{"compound": "HfNi₂Zn₃", "space_group": "P6/mmm", "method": "DFT-r2SCAN", "net magnetic moment [μB/formula unit]": 0.00}
{"compound": "Li₃Pd₄Pb", "space_group": "P4/mmm", "method": "DFT-PBEsol", "net magnetic moment [μB/formula unit]": 0.00}
{"compound": "LaPd₃", "space_group": "I4/mmm", "method": "DFT-r2SCAN", "net magnetic moment [μB/formula unit]": 0.00}
{"compound": "CoNiAl3", "space_group": "P-4c2", "method": "DFT-r2SCAN", "remark": "the magnetic order is undecided", "net magnetic moment [μB/formula unit]": 0.26}
{"compound": "K₂Co₆O₇", "space_group": "Pnnm", "method": "DFT-r2SCAN", "net magnetic moment [μB/formula unit]": 0.00}
{"compound": "YTiO3", "space_group": "R3c", "method": "HSEsol", "net magnetic moment [μB/formula unit]": 1.0}
{"compound": "ThMnSiN", "space_group": "P4/nmm", "method": "r2SCAN+rVV10", "net magnetic moment [μB/formula unit]": 0.00}
{"compound": "Pd₄PtGaAs", "space_group": "P4/mmm", "method": "DFT-r2SCAN", "net magnetic moment [μB/formula unit]": 0.00}
{"compound": "Sr₃GdRhO₆", "space_group": "R-3c", "method": "PBE+U", "net magnetic moment [μB/formula unit]": 7.00}
{"compound": "KCu₂NbS₄", "space_group": "Ama2", "method": "DFT-PBE", "net magnetic moment [μB/formula unit]": 0.00}
{"compound": "Ta₂Co₃Ir", "space_group": "P-3m1", "method": "DFT-PBE", "net magnetic moment [μB/formula unit]": 0.00}
{"compound": "Fe₂NiZnN", "space_group": "P4/mmm", "method": "DFT-r2SCAN", "remark": "another spin order may be lower", "net magnetic moment [μB/formula unit]": 5.11}